Simulation summary

Q: What does r2SCAN shifted to the HSE06 gap give for CaLaAl3O7 (No. 4)?
A: The refractive index at 589 nm (along a) is 1.74, the refractive index at 589 nm (along b) is 1.75 and the refractive index at 589 nm (along c) is 1.76.

Task: estimate the r2SCAN shifted to the HSE06 gap result for RbNaCa2Nb4O13 (No. 123).
Answer: refractive index at 589 nm (across c) 2.10 and refractive index at 589 nm (along c) 2.14

Q: What does r2SCAN+rVV10 shifted to the HSE06 gap give for LuCl3 (C2/m)?
A: The refractive index at 589 nm (perpendicular to the ab plane) is 1.77, the refractive index at 589 nm (along a) is 1.79 and the refractive index at 589 nm (along b) is 1.80.

Q: What does r2SCAN shifted to the HSE06 gap give for GdHoCu2O2S2 (P4mm)?
A: The refractive index at 589 nm (across c) is 2.69 and the refractive index at 589 nm (along c) is 2.56.

Q: What does r2SCAN shifted to the HSE06 gap give for RbGd2CuS4 (Cmcm)?
A: The refractive index at 589 nm (along a) is 2.56, the refractive index at 589 nm (along b) is 2.48 and the refractive index at 589 nm (along c) is 2.66.

Task: estimate the r2SCAN+rVV10 shifted to the HSE06 gap result for K3Ac2NpS6 (No. 12).
Answer: refractive index at 589 nm (perpendicular to the ab plane) 2.10, refractive index at 589 nm (at 21° from a) 2.37 and refractive index at 589 nm (at 21° from b) 2.37

Task: estimate the r2SCAN+rVV10 shifted to the HSE06 gap result for CsCdAsCl6 (No. 149).
Answer: refractive index at 589 nm (across c) 1.92 and refractive index at 589 nm (along c) 1.90

Q: What does r2SCAN+rVV10 shifted to the HSE06 gap give for Rb2ThSnTe4 (No. 10)?
A: The refractive index at 589 nm (nearly perpendicular to the ab plane) is 2.80, the refractive index at 589 nm (along b) is 3.64 and the refractive index at 589 nm (at 3° from a) is 3.90.